Computed values

When BaAgP(10$\bar{1}$2) [P6$_3$/mmc] on GaSb(110) [F$\bar{4}$3m] is calculated with r²SCAN+rVV10, the ideal work of separation (W$_{sep}$) is 1.08 J/m², the smallest cross-interface atomic separation is 2.36 angstrom and the interface dipole is -1.36 eV.
When Rh$_2$P(110) [Fm$\bar{3}$m] on Cu(100) [Fm$\bar{3}$m], fit 4 is calculated with r²SCAN+rVV10, the ideal work of separation (W$_{sep}$) is 2.94 J/m², the smallest cross-interface atomic separation is 2.43 angstrom and the contact potential across the interface is 0.288 eV.
We ran r²SCAN+rVV10 on TaNi$_3$(010) [Pmmn] on CuI(110) [F$\bar{4}$3m] (remark: this method failed a lab check: work of separation) and found that its ideal work of separation (W$_{sep}$) is 1.83 J/m².
We ran r²SCAN+rVV10 on In(101) [I4/mmm] on BaAg$_5$(0001) [P6/mmm] and found that its ideal work of separation (W$_{sep}$) is 1.59 J/m², its smallest cross-interface atomic separation is 2.91 angstrom and its contact potential across the interface is -0.227 eV.
When Pm-3m YPd3(100) on C2/m Al2O3(100) is calculated with r²SCAN+rVV10 (remark: this method failed a lab check: work of separation), the ideal work of separation (W$_{sep}$) is 0.97 J/m².
We ran r²SCAN+rVV10 on MoP(10$\bar{1}$1) [P$\bar{6}$m2] on Fe$_3$Al$_2$Si$_3$(001) [P$\bar{1}$] (remark: this method failed a lab check: work of separation) and found that its ideal work of separation (W$_{sep}$) is 3.48 J/m².
When Im-3m Na(100) on Pm-3m TmIn3(100) is calculated with r²SCAN+rVV10, the ideal work of separation (W$_{sep}$) is 1.05 J/m², the smallest cross-interface atomic separation is 3.22 angstrom and the contact potential across the interface is -1.61 eV.
When Co$_2$FeAl(100) [Fm$\bar{3}$m] on AgCuS(010) [Cmcm] is calculated with r²SCAN+rVV10 (remark: this method failed a lab check: work of separation), the ideal work of separation (W$_{sep}$) is 2.95 J/m².